Simulation summary

| compound | symmetry | case | method | remark | result | measured |
|---|---|---|---|---|---|---|
| MnGa₄O₈ | C2/m, No. 12 | - | r²SCAN+U | - | centroid of the Mn-projected phonon DOS 342 cm^-1; centroid of the Ga-projected phonon DOS 246 cm^-1; centroid of the O-projected phonon DOS 491 cm^-1 | - |
| ZrGeO₄(112)/PbTe(110) heterostructure | - | - | r²SCAN+rVV10 with HSE06 band edges | - | VBO (ZrGeO₄ relative to PbTe) -3.64 eV; CBO (ZrGeO₄ relative to PbTe) 1.80 eV | - |
| RhAl₆Ge₂ | P6̄2m, No. 189 | - | OFR2 | - | volume per atom 16.3 Å³ per atom | - |
| Ni₄GaAs₃ | P6̄m2, No. 187 | - | DFT-HSE06 | doubtful: it includes the strain energy of another functional's geometry | formation energy -0.35 eV/atom | - |
| Ba₇Ir(BO₃)₆ | R3̄, No. 148 | - | DFT-r2SCAN | - | effective density of states for holes at T = 300 K 6.5e+20 cm⁻³; energy offset ΔE to the next same-spin valence band 0.23 eV; energy distance to the opposite-spin VBM 0.20 eV | - |
| Ga₂TeSe₄ | I4/m, No. 87 | point defect Sb(Se), in the growth that favours it most | r²SCAN+rVV10 with HSE06 band edges | - | defect formation energy of the +1 charge state for EF at the valence band edge 2.02 eV; defect formation energy of the 0 charge state for EF at the valence band edge 2.28 eV; defect formation energy of the -1 charge state for EF at the valence band edge 2.82 eV | - |
| C₁₄H₁₂CdO₇ | Ima2, No. 46 | - | r²SCAN+rVV10 | - | O 2p orbital occupancy per atom 4.8; band center ε_2p − E_VBM of occupied O states -3.93 eV | - |
| La₂ScSnC | P4/mmm, No. 123 | Mössbauer signal from 119Sn nuclei | DFT-r2SCAN | - | Sn Mössbauer shift δ (w.r.t. CaSnO₃ or SnO₂) 1.83 mm/s; QS(Sn) 0.91 mm/s; electric field gradient Vzz at Sn -11.0 ×10²¹ V/m²; tin electric field gradient (EFG) asymmetry parameter 0.00 | - |
| RbHoS₂(101̄4) covered by TaO₂(100) | - | - | r²SCAN+rVV10 | this method failed a lab check: work of separation | work of separation 0.79 J m-2 | - |
| Cs₂Cd₂SPo₂ | C2/m, No. 12 | - | DFT-HSE06 | - | volume per atom 40.2 Å³ per atom | - |
| CrSO₄·3H₂O | Cc, No. 9 | - | DFT-HSE06 | - | theoretical bandgap energy 4.49 eV | - |
| Zr₅TaRu₆ | Immm, No. 71 | - | DFT-r2SCAN | - | volume per atom 17.0 Å³ per atom | - |
| PdV2Te6 | C2/m | - | r²SCAN+rVV10 | - | electric field gradient Vzz at Pd -1.33 ×10²¹ V/m²; palladium electric field gradient (EFG) asymmetry parameter 0.91; magnitude of the Pd quadrupole coupling constant 21.3 MHz; max. NQR freq. (Pd) 5.71 MHz; electric field gradient Vzz at V -1.21 ×10²¹ V/m²; vanadium electric field gradient (EFG) asymmetry parameter 0.42 | - |
| Ba₄Ta₂O₉(101̄0)/ScN(100) heterostructure | - | - | r²SCAN+rVV10 with HSE06 band edges | - | VBO (Ba₄Ta₂O₉ relative to ScN) -2.15 eV; CBO (Ba₄Ta₂O₉ relative to ScN) 2.53 eV | - |
| Pd₅AgSe | P4/mmm, No. 123 | - | GAM | - | theoretical bandgap energy 0.00 eV | - |
| MgPb₂SnTe₂S₂ | P2/m, No. 10 | - | DFT-PBEsol | doubtful: the cell and its end members may not have kept one structure | mixing enthalpy with respect to P2/m MgPb₂SnTe₄ and P2/m MgPb₂SnS₄ 87.69 meV/atom | - |
| CaZrV₂O₈ | I4̄m2, No. 119 | - | DFT-r2SCAN | - | wavenumber of the most intense Raman band 921 cm^-1; percentage contribution of the strongest mode to the total integrated Raman intensity 24; absolute Raman scattering efficiency of the strongest line 380 ×10⁻⁹ per cm per sr; Raman efficiency (total) 1600 ×10⁻⁹ per cm per sr; average electronic dielectric constant 4.39 | - |
| MgBeSe₂ | Cm, No. 8 | - | DFT-r2SCAN | signs depend on the cell's orientation | piezoelectric constant d31 -0.4 pC/N; piezoelectric constant d32 0.5 pC/N; piezoelectric constant d33 -0.3 pC/N; piezoelectric constant d35 -1.2 pC/N | - |
| RuAsTe | P2₁/c, No. 14 | point defect v(As), in the growth that favours it most | r²SCAN with HSE06 band edges | further charges may be stable | formation energy (EF = Eg/2) 2.78 eV | - |
| ZnSc₅S₈ | F4̄3m, No. 216 | - | DFT-r2SCAN | - | g(EF) 0.30 per eV per atom | - |
| MoO₂ | Pnma, No. 62 | - | r²SCAN+U | - | dNN(Mo–O) 2.00 Å | - |
| ordered Mg₀.₅Hg₀.₅S₀.₂₅Se₀.₇₅ | P3m1, No. 156 | - | DFT-r2SCAN | - | theoretical direct band gap 0.564 eV | - |
| Al₂Se₃ | I4₁md, No. 109 | - | DD-r²SCANH | - | theoretical direct band gap 4.190 eV | Al2Se3 (wurtzite, P63mc): band gap = 3.1 eV (298 K) |
| PdGa2Br4Cl4 | C2/m | - | r²SCAN+rVV10 shifted to the HSE06 gap | - | n(589 nm) at 35° from c 1.81; real part of the refractive index for E ∥ b at 589 nm 1.99; refractive index for 589 nm light polarised at an angle of 37° to the a-axis 2.12 | - |
| VMo₃Rh₆ | P2₁/m, No. 11 | - | DFT-r2SCAN | - | free-carrier plasma frequency 3.24 eV; vF,rms 2.92 ×10⁵ m/s; electrical resistivity times electron MFP 15.5 ×10⁻¹⁶ Ω m²; ωp,min 2.53 eV; plasma frequency along the direction where it is highest 3.71 eV; product of bulk resistivity and mean free path (ρ0λ) along the optimal axis 11.7 ×10⁻¹⁶ Ω m² | - |
| SrP₂O₆ | P2₁/c, No. 14 | - | DFT-r2SCAN | - | magnetization M 0.00 Bohr magnetons per atom | - |
| zircon-type HoAsO₄ | - | n-type carriers | DFT-HSE06 | - | peak relaxation-time-normalized power factor at 300 K 2.7 ×10¹⁰ W/(m K² s); peak relaxation-time-normalized power factor at 600 K 7.5 ×10¹⁰ W/(m K² s); peak relaxation-time-normalized power factor at 900 K 13 ×10¹⁰ W/(m K² s) | - |
| ScHf3Te8 | R-3m | - | r²SCAN+rVV10 | - | magnitude of the Hf quadrupole coupling constant 783 MHz; max. NQR freq. (Hf) 165 MHz | - |
| Fe3Pt2Co3 | P-4m2 | - | DFT-r2SCAN | - | formation energy -0.18 eV/atom | - |
| CoNi₃Al₄ | Im3̄m, No. 229 | - | DFT-r2SCAN | - | bulk modulus B 174 GPa | - |
| RbCON4H | P-1 | - | DFT-r2SCAN | - | E_above_hull 208 meV/atom; cohesive energy Ec 4.49 eV/atom; crystal density 2.53 g cm⁻³ | - |
| stannite Cu2CdSiTe4 | I-42m | - | DFT-r2SCAN | - | shear modulus of elasticity 24 GPa; tensile modulus 62 GPa | - |